Crystal, Symmetry, Functional, Result
potassium protactinium vanadium oxide K2PaV2O7, "C2/m, No. 12", r2SCAN+U shifted to the HSE06 gap, refractive index extrapolated to infinite wavelength 2.29; electronic dielectric constant 5.23; index of refraction at 589 nm 1.71; Δn (long-wavelength limit) 0.678; birefringence at 589 nm 1.485; photon energy hν at the 1 per micron onset of direct absorption 1.24 eV
AgSb3S5, "C2/m, No. 12", r2SCAN shifted to the HSE06 gap, refractive index extrapolated to infinite wavelength 3.95; electronic dielectric constant 15.6; index of refraction at 589 nm 4.69; Δn (long-wavelength limit) 0.493; birefringence at 589 nm 0.897; photon energy hν at the 1 per micron onset of direct absorption 1.01 eV
C11H11N3O, "P-1, No. 2", r2SCAN+rVV10 shifted to the HSE06 gap, refractive index extrapolated to infinite wavelength 1.76; electronic dielectric constant 3.09; index of refraction at 589 nm 1.80; Δn (long-wavelength limit) 0.256; birefringence at 589 nm 0.285; V-number 25
CdICl, "P2_1/m, No. 11", r2SCAN+rVV10 shifted to the HSE06 gap, refractive index extrapolated to infinite wavelength 2.04; electronic dielectric constant 4.15; index of refraction at 589 nm 2.11; Δn (long-wavelength limit) 0.040; birefringence at 589 nm 0.053; V-number 20
HfTiSi2O8, "I-4m2, No. 119", r2SCAN shifted to the HSE06 gap, refractive index extrapolated to infinite wavelength 2.01; electronic dielectric constant 4.05; index of refraction at 589 nm 2.06; Δn (long-wavelength limit) 0.064; birefringence at 589 nm 0.067; V-number 29
lanthanum iron nitride LaFeN3, "C2/m, No. 12", r2SCAN shifted to the HSE06 gap, refractive index extrapolated to infinite wavelength 3.01; electronic dielectric constant 9.08; index of refraction at 589 nm 4.11; Δn (long-wavelength limit) 1.171; birefringence at 589 nm 2.311; photon energy hν at the 1 per micron onset of direct absorption 1.79 eV
CsCa(N3)3·H2O, "P-1, No. 2", r2SCAN shifted to the HSE06 gap, refractive index extrapolated to infinite wavelength 1.76; electronic dielectric constant 3.09; index of refraction at 589 nm 1.80; Δn (long-wavelength limit) 0.626; birefringence at 589 nm 0.685; V-number 27
magnesium tin fluoride MgSnF6, "P312, No. 149", r2SCAN shifted to the HSE06 gap, refractive index extrapolated to infinite wavelength 1.44; electronic dielectric constant 2.07; index of refraction at 589 nm 1.44; Δn (long-wavelength limit) 0.005; birefringence at 589 nm 0.005; V-number 94
(H3O)CF3SO3, "P2_1/c, No. 14", r2SCAN+rVV10 shifted to the HSE06 gap, refractive index extrapolated to infinite wavelength 1.49; electronic dielectric constant 2.22; index of refraction at 589 nm 1.50; Δn (long-wavelength limit) 0.056; birefringence at 589 nm 0.057; V-number 86
gadolinium copper sulfide GdCuS2, "P2_1/c, No. 14", r2SCAN shifted to the HSE06 gap, refractive index extrapolated to infinite wavelength 2.82; electronic dielectric constant 7.96; index of refraction at 589 nm 3.17; Δn (long-wavelength limit) 0.090; birefringence at 589 nm 0.185; photon energy hν at the 1 per micron onset of direct absorption 2.25 eV
europium iodide EuI2, "Pnma, No. 62", r2SCAN+rVV10 shifted to the HSE06 gap, refractive index extrapolated to infinite wavelength 1.95; electronic dielectric constant 3.81; index of refraction at 589 nm 2.01; Δn (long-wavelength limit) 0.021; birefringence at 589 nm 0.025; V-number 21
sodium lithium technetium bromide NaLiTcBr6, "P-31c, No. 163", r2SCAN+rVV10 shifted to the HSE06 gap, refractive index extrapolated to infinite wavelength 2.12; electronic dielectric constant 4.50; index of refraction at 589 nm 2.30; Δn (long-wavelength limit) 0.003; birefringence at 589 nm 0.015; photon energy hν at the 1 per micron onset of direct absorption 2.70 eV
MnN2O2, P21/m, r2SCAN+rVV10 shifted to the HSE06 gap, refractive index extrapolated to infinite wavelength 1.86; electronic dielectric constant 3.45; index of refraction at 589 nm 1.92; Δn (long-wavelength limit) 0.205; birefringence at 589 nm 0.252; V-number 17
Ruddlesden-Popper Cs2CdCl4, -, r2SCAN+rVV10 shifted to the HSE06 gap, refractive index extrapolated to infinite wavelength 1.70; electronic dielectric constant 2.88; index of refraction at 589 nm 1.72; Δn (long-wavelength limit) 0.007; birefringence at 589 nm 0.008; V-number 39
CrGeNbO6, "P4_2nm, No. 102", r2SCAN+U shifted to the HSE06 gap, refractive index extrapolated to infinite wavelength 2.20; electronic dielectric constant 4.86; index of refraction at 589 nm 2.27; Δn (long-wavelength limit) 0.142; birefringence at 589 nm 0.149; V-number 24
K2SrV3F12, C2/m, r2SCAN+U shifted to the HSE06 gap, refractive index extrapolated to infinite wavelength 1.96; electronic dielectric constant 3.83; index of refraction at 589 nm 1.27; Δn (long-wavelength limit) 0.967; birefringence at 589 nm 0.522; photon energy hν at the 1 per micron onset of direct absorption 0.94 eV
C13H15F5OZn, P-1, r2SCAN+rVV10 shifted to the HSE06 gap, refractive index extrapolated to infinite wavelength 1.62; electronic dielectric constant 2.63; index of refraction at 589 nm 1.65; Δn (long-wavelength limit) 0.175; birefringence at 589 nm 0.194; V-number 36
strontium bismuth vanadium oxide Sr2BiVO6, "Cmc2_1, No. 36", r2SCAN shifted to the HSE06 gap, refractive index extrapolated to infinite wavelength 1.96; electronic dielectric constant 3.86; index of refraction at 589 nm 2.02; Δn (long-wavelength limit) 0.106; birefringence at 589 nm 0.119; V-number 26
LuBi(BO3)2, "R-3, No. 148", r2SCAN shifted to the HSE06 gap, refractive index extrapolated to infinite wavelength 1.95; electronic dielectric constant 3.80; index of refraction at 589 nm 1.99; Δn (long-wavelength limit) 0.071; birefringence at 589 nm 0.078; V-number 34
Cs2SnBr2F4, I4/mmm, r2SCAN+rVV10 shifted to the HSE06 gap, refractive index extrapolated to infinite wavelength 1.65; electronic dielectric constant 2.73; index of refraction at 589 nm 1.67; Δn (long-wavelength limit) 0.105; birefringence at 589 nm 0.119; V-number 44
bismuth copper oxide BiCu6O8, "Fm-3m, No. 225", r2SCAN shifted to the HSE06 gap, refractive index extrapolated to infinite wavelength 2.90; electronic dielectric constant 8.39; index of refraction at 589 nm 2.58; photon energy hν at the 1 per micron onset of direct absorption 1.28 eV; calculated absorption onset relative to the band gap 0.65 eV; photon energy hν at the 10 per micron onset of direct absorption 1.33 eV
CH2ClI, Pna21, r2SCAN+rVV10 shifted to the HSE06 gap, refractive index extrapolated to infinite wavelength 1.82; electronic dielectric constant 3.33; index of refraction at 589 nm 1.87; Δn (long-wavelength limit) 0.187; birefringence at 589 nm 0.212; V-number 27
Cd2VO3(PO4), Cm, r2SCAN shifted to the HSE06 gap, refractive index extrapolated to infinite wavelength 1.90; electronic dielectric constant 3.61; index of refraction at 589 nm 1.95; Δn (long-wavelength limit) 0.057; birefringence at 589 nm 0.060; V-number 27
sodium thallium iridium fluoride Na2TlIrF8, "Cmmm, No. 65", r2SCAN shifted to the HSE06 gap, refractive index extrapolated to infinite wavelength 1.76; electronic dielectric constant 3.11; index of refraction at 589 nm 2.07; Δn (long-wavelength limit) 0.512; birefringence at 589 nm 1.162; photon energy hν at the 1 per micron onset of direct absorption 1.72 eV
rubidium lithium mercury selenide RbLiHgSe2, "I-4m2, No. 119", r2SCAN+rVV10 shifted to the HSE06 gap, refractive index extrapolated to infinite wavelength 2.44; electronic dielectric constant 5.96; index of refraction at 589 nm 2.74; Δn (long-wavelength limit) 0.021; birefringence at 589 nm 0.062; photon energy hν at the 1 per micron onset of direct absorption 1.66 eV
rubidium silver plutonium bromide RbAgPu2Br8, "P2/m, No. 10", r2SCAN+rVV10 shifted to the HSE06 gap, refractive index extrapolated to infinite wavelength 1.82; electronic dielectric constant 3.31; index of refraction at 589 nm 1.86; Δn (long-wavelength limit) 0.111; birefringence at 589 nm 0.130; V-number 28
K3TmSi2O7, "P6_3/mcm, No. 193", r2SCAN shifted to the HSE06 gap, refractive index extrapolated to infinite wavelength 1.61; electronic dielectric constant 2.59; index of refraction at 589 nm 1.62; Δn (long-wavelength limit) 0.000; birefringence at 589 nm 0.000; V-number 64
C30H30O6S2, "C2, No. 5", r2SCAN+rVV10 shifted to the HSE06 gap, refractive index extrapolated to infinite wavelength 1.77; electronic dielectric constant 3.14; index of refraction at 589 nm 1.81; Δn (long-wavelength limit) 0.133; birefringence at 589 nm 0.145; V-number 24
cobalt vanadium oxide CoV2O6, "C2/c, No. 15", r2SCAN+U shifted to the HSE06 gap, refractive index extrapolated to infinite wavelength 2.17; electronic dielectric constant 4.72; index of refraction at 589 nm 2.29; Δn (long-wavelength limit) 0.157; birefringence at 589 nm 0.180; V-number 13
SmHoCl3, C2/m, r2SCAN+rVV10 shifted to the HSE06 gap, refractive index extrapolated to infinite wavelength 2.72; electronic dielectric constant 7.40; index of refraction at 589 nm 2.90; Δn (long-wavelength limit) 0.280; birefringence at 589 nm 1.956; photon energy hν at the 1 per micron onset of direct absorption 1.33 eV
Sr2NiSbO6, I4/m, r2SCAN+U shifted to the HSE06 gap, refractive index extrapolated to infinite wavelength 2.50; electronic dielectric constant 6.26; index of refraction at 589 nm 3.83; Δn (long-wavelength limit) 0.319; birefringence at 589 nm 0.621; photon energy hν at the 1 per micron onset of direct absorption 1.98 eV
C17H16O4S, Cc, r2SCAN+rVV10 shifted to the HSE06 gap, refractive index extrapolated to infinite wavelength 1.74; electronic dielectric constant 3.03; index of refraction at 589 nm 1.78; Δn (long-wavelength limit) 0.126; birefringence at 589 nm 0.144; V-number 26